Calculated properties

Crystal & Space group & Functional & Result \\
\hline
CaPtGe & Pnma & r2SCAN & Ca 3d partial density of states at the Fermi level per eV per Ca atom 0.26; Pt 5d partial density of states at the Fermi level per eV per Pt atom 0.26; Ge 4s partial density of states at the Fermi level per eV per Ge atom 0.046; Ge 4p partial density of states at the Fermi level per eV per Ge atom 0.52 \\
Ag5SiS4 & #59 & r2SCAN & Ag 4d partial density of states at the Fermi level per eV per Ag atom 0.054; Si 3p partial density of states at the Fermi level per eV per Si atom 0.082; S 3p partial density of states at the Fermi level per eV per S atom 0.16 \\
VMoRh & P4/nmm & r2SCAN & V 3d partial density of states at the Fermi level per eV per V atom 0.59; Mo 4d partial density of states at the Fermi level per eV per Mo atom 0.28; Rh 4d partial density of states at the Fermi level per eV per Rh atom 0.51 \\
TiNb & #51 & r2SCAN & Ti 3d partial density of states at the Fermi level per eV per Ti atom 1.32; Nb 4d partial density of states at the Fermi level per eV per Nb atom 1.08 \\
CaY2Al2 & #127 & r2SCAN & Ca 3d partial density of states at the Fermi level per eV per Ca atom 0.38; Y 4d partial density of states at the Fermi level per eV per Y atom 0.87; Al 3p partial density of states at the Fermi level per eV per Al atom 0.33 \\
HfV2H4 & #88 & r2SCAN & Hf 5d partial density of states at the Fermi level per eV per Hf atom 0.57; V 3d partial density of states at the Fermi level per eV per V atom 1.13; H 1s partial density of states at the Fermi level per eV per H atom 0.010 \\
YPd4CuIn2 & R-3m & r2SCAN & Y 4d partial density of states at the Fermi level per eV per Y atom 0.52; Pd 4d partial density of states at the Fermi level per eV per Pd atom 0.23; Cu 3d partial density of states at the Fermi level per eV per Cu atom 0.12; In 5s partial density of states at the Fermi level per eV per In atom 0.071; In 5p partial density of states at the Fermi level per eV per In atom 0.49 \\
MgCoAl5 & #123 & r2SCAN & Co 3d partial density of states at the Fermi level per eV per Co atom 0.65; Al 3p partial density of states at the Fermi level per eV per Al atom 0.24 \\
Ho2Au2Sn & #136 & r2SCAN & Ho 5d partial density of states at the Fermi level per eV per Ho atom 0.42; Au 5d partial density of states at the Fermi level per eV per Au atom 0.036; Sn 5s partial density of states at the Fermi level per eV per Sn atom 0.027; Sn 5p partial density of states at the Fermi level per eV per Sn atom 0.25 \\
BaRhBiSb & Cmcm & r²SCAN+rVV10 & Ba 5d partial density of states at the Fermi level per eV per Ba atom 0.27; Rh 4d partial density of states at the Fermi level per eV per Rh atom 0.66; Bi 6s partial density of states at the Fermi level per eV per Bi atom 0.063; Bi 6p partial density of states at the Fermi level per eV per Bi atom 0.37; Sb 5s partial density of states at the Fermi level per eV per Sb atom 0.024; Sb 5p partial density of states at the Fermi level per eV per Sb atom 0.38 \\
Zr2TiRu5B2 & P4/mbm & r2SCAN & Zr 4d partial density of states at the Fermi level per eV per Zr atom 0.43; Ti 3d partial density of states at the Fermi level per eV per Ti atom 0.40; Ru 4d partial density of states at the Fermi level per eV per Ru atom 0.56; B 2p partial density of states at the Fermi level per eV per B atom 0.17 \\
RuAl5 & #189 & r2SCAN & Ru 4d partial density of states at the Fermi level per eV per Ru atom 0.65; Al 3p partial density of states at the Fermi level per eV per Al atom 0.19 \\
Ti8S3 & #12 & r2SCAN & Ti 3d partial density of states at the Fermi level per eV per Ti atom 0.93; S 3p partial density of states at the Fermi level per eV per S atom 0.041 \\
CaMg3Pd & #62 & r2SCAN & Ca 3d partial density of states at the Fermi level per eV per Ca atom 0.61; Pd 4d partial density of states at the Fermi level per eV per Pd atom 0.11 \\
Y2Zn5Si & #63 & r2SCAN & Y 4d partial density of states at the Fermi level per eV per Y atom 0.84; Zn 3d partial density of states at the Fermi level per eV per Zn atom 0.010; Si 3p partial density of states at the Fermi level per eV per Si atom 0.16 \\
La5Te5S & #12 & r²SCAN+rVV10 & La 5d partial density of states at the Fermi level per eV per La atom 0.76; La 4f partial density of states at the Fermi level per eV per La atom 0.13; Te 5s partial density of states at the Fermi level per eV per Te atom 0.001; Te 5p partial density of states at the Fermi level per eV per Te atom 0.062; S 3p partial density of states at the Fermi level per eV per S atom 0.034 \\
La2MnRh3Ge4 & #115 & r2SCAN & La 5d partial density of states at the Fermi level per eV per La atom 0.69; La 4f partial density of states at the Fermi level per eV per La atom 0.076; Mn 3d partial density of states at the Fermi level per eV per Mn atom 0.42; Rh 4d partial density of states at the Fermi level per eV per Rh atom 0.51; Ge 4s partial density of states at the Fermi level per eV per Ge atom 0.027; Ge 4p partial density of states at the Fermi level per eV per Ge atom 0.27 \\
ScZr2 & P6/mmm & r2SCAN & Sc 3d partial density of states at the Fermi level per eV per Sc atom 0.64; Zr 4d partial density of states at the Fermi level per eV per Zr atom 1.11 \\
HfTiAs2 & #187 & r2SCAN & Hf 5d partial density of states at the Fermi level per eV per Hf atom 0.47; Ti 3d partial density of states at the Fermi level per eV per Ti atom 0.96; As 4s partial density of states at the Fermi level per eV per As atom 0.003; As 4p partial density of states at the Fermi level per eV per As atom 0.041 \\
Nb3C2S & #194 & r2SCAN & Nb 4d partial density of states at the Fermi level per eV per Nb atom 0.60; C 2p partial density of states at the Fermi level per eV per C atom 0.082; S 3p partial density of states at the Fermi level per eV per S atom 0.12 \\
Ca3Sc2ZrAs6 & C2/m & r2SCAN & Ca 3d partial density of states at the Fermi level per eV per Ca atom 0.17; Sc 3d partial density of states at the Fermi level per eV per Sc atom 0.17; Zr 4d partial density of states at the Fermi level per eV per Zr atom 0.18; As 4s partial density of states at the Fermi level per eV per As atom 0.004; As 4p partial density of states at the Fermi level per eV per As atom 0.53 \\
Sc2CoAu & #123 & r2SCAN & Sc 3d partial density of states at the Fermi level per eV per Sc atom 0.41; Co 3d partial density of states at the Fermi level per eV per Co atom 0.17; Au 5d partial density of states at the Fermi level per eV per Au atom 0.059 \\
Y12Ni6Zn & #204 & r2SCAN & Y 4d partial density of states at the Fermi level per eV per Y atom 1.06; Ni 3d partial density of states at the Fermi level per eV per Ni atom 0.45; Zn 3d partial density of states at the Fermi level per eV per Zn atom 0.005 \\
Ta2VB2 & #127 & r2SCAN & Ta 5d partial density of states at the Fermi level per eV per Ta atom 0.24; V 3d partial density of states at the Fermi level per eV per V atom 0.69; B 2p partial density of states at the Fermi level per eV per B atom 0.068 \\
Bi3Se3S & #11 & r²SCAN+rVV10 & Bi 6s partial density of states at the Fermi level per eV per Bi atom 0.012; Bi 6p partial density of states at the Fermi level per eV per Bi atom 0.59; Se 4p partial density of states at the Fermi level per eV per Se atom 0.13; S 3p partial density of states at the Fermi level per eV per S atom 0.12 \\
Ba8Pd3Pt & R-3m & r²SCAN+rVV10 & Ba 5d partial density of states at the Fermi level per eV per Ba atom 0.45; Pd 4d partial density of states at the Fermi level per eV per Pd atom 0.021; Pt 5d partial density of states at the Fermi level per eV per Pt atom 0.026 \\
MgIr2Si2 & #129 & r2SCAN & Ir 5d partial density of states at the Fermi level per eV per Ir atom 0.25; Si 3p partial density of states at the Fermi level per eV per Si atom 0.23 \\
V4Mo3Ru & #47 & r2SCAN & V 3d partial density of states at the Fermi level per eV per V atom 0.44; Mo 4d partial density of states at the Fermi level per eV per Mo atom 0.41; Ru 4d partial density of states at the Fermi level per eV per Ru atom 0.32 \\
Mg3Ga2 & #71 & r2SCAN & Ga 4s partial density of states at the Fermi level per eV per Ga atom 0.076; Ga 4p partial density of states at the Fermi level per eV per Ga atom 0.44 \\
LaY2Mg3Ir3 & #38 & r2SCAN & La 5d partial density of states at the Fermi level per eV per La atom 0.78; La 4f partial density of states at the Fermi level per eV per La atom 0.083; Y 4d partial density of states at the Fermi level per eV per Y atom 0.67; Ir 5d partial density of states at the Fermi level per eV per Ir atom 0.30 \\
Zr4TiRh5 & P4/mmm & r2SCAN & Zr 4d partial density of states at the Fermi level per eV per Zr atom 1.29; Ti 3d partial density of states at the Fermi level per eV per Ti atom 1.24; Rh 4d partial density of states at the Fermi level per eV per Rh atom 0.71 \\
MgAg6Zn8 & #148 & r2SCAN & Ag 4d partial density of states at the Fermi level per eV per Ag atom 0.036; Zn 3d partial density of states at the Fermi level per eV per Zn atom 0.005 \\